DFT results

Within DFT (r2SCAN), tetragonal Ca-Au-Sn compound Ca₂AuSn (P4/mmm, no. 123) is found to have a ρλ product along the least favorable axis of 40.5 ×10⁻¹⁶ Ω m².